Simulation summary

[BLYP] rhombohedral copper scandium oxide: unit cell volume (hexagonal axes, 12 atoms) = 162.4 Å³, volume per atom = 13.53 Å³
[LDA] cubic cadmium telluride: unit cell volume (Z = 4) = 268.4 Å³
[r²SCAN+rVV10] rhombohedral Cs6PI3 in R-3c, rhombohedral: unit cell volume (hexagonal axes) = 3163 Å³, number of formula units Z = 6
[PET-OMAD-S (machine-learned potential)] 4H-Ge in P63/mmc: unit cell volume = 182.3 Å³, number of atoms in the cell = 8
[PBE] AlB3O6 in C2221: unit cell volume (40 atoms) = 547.2 Å³
[LDA+U] monoclinic iron oxychloride in P2/c, monoclinic: unit cell volume = 92.60 Å³, number of atoms in the cell = 6
[r²SCAN+U+rVV10] Cs2MnCl4 in I4/mmm: unit cell volume = 437.8 Å³, number of atoms in the cell = 14
[r2SCAN] trigonal Si3C in P3m1, trigonal: unit cell volume = 180.4 Å³, number of atoms in the cell = 12, volume per atom = 15.03 Å³
[PET-MAD-S 1.6 (machine-learned potential)] cubic PdBi in Pm-3m, cubic: unit cell volume = 42.50 Å³, number of formula units Z = 1
[optPBE-vdW] rhombohedral Ga4Ir2Sc in R-3m, rhombohedral: unit cell volume (hexagonal axes) = 349.8 Å³, number of formula units Z = 3, volume per atom = 16.66 Å³
[r2SCAN] cubic AcGaO3 in Pm-3m, cubic: unit cell volume = 61.35 Å³, number of atoms in the cell = 5, volume per atom = 12.27 Å³
[r²SCAN+rVV10] hexagonal Hf3Mg5 in P-6m2, hexagonal: unit cell volume (8 atoms) = 178.6 Å³
[r2SCAN] ZrTi3Zn in Cmcm: unit cell volume (Z = 4) = 357.6 Å³
[r²SCAN+rVV10] triclinic C7H9ClN4O in P-1, triclinic: unit cell volume (Z = 2) = 406.1 Å³, volume per atom = 9.230 Å³
[r2SCAN] orthorhombic Zn2La in Imma, orthorhombic: unit cell volume = 265.2 Å³, number of atoms in the cell = 12
[r²SCAN+D3(BJ)] trigonal V2TiSrO8 in P-3m1, trigonal: unit cell volume (12 atoms) = 173.0 Å³
[r2SCAN] rhombohedral Hf3KN4 in R3m, rhombohedral: unit cell volume (hexagonal axes, 24 atoms) = 323.3 Å³
[PBEsol] trigonal Zn7CdS6Te2 in P3m1, trigonal: unit cell volume = 351.6 Å³, number of atoms in the cell = 16
[r2SCAN] monoclinic sodium niobate in Cc, monoclinic: unit cell volume (80 atoms) = 1214 Å³, volume per atom = 15.17 Å³
[r2SCAN] monoclinic SnLi2Se3 in Cc, monoclinic: unit cell volume (24 atoms) = 618.0 Å³
[r2SCAN] cubic titanium dioxide in Fd-3m, cubic: unit cell volume = 586.0 Å³, number of formula units Z = 8, volume per atom = 24.42 Å³
[PBE] GdWB4 in Cmmm: unit cell volume = 258.5 Å³, number of formula units Z = 4
[SevenNet-l3i5 (machine-learned potential)] AgCoAl in R3m: unit cell volume (hexagonal axes) = 134.4 Å³, number of formula units Z = 3
[r²SCAN+rVV10] Au2I5Br in P1: unit cell volume (8 atoms) = 288.2 Å³, volume per atom = 36.02 Å³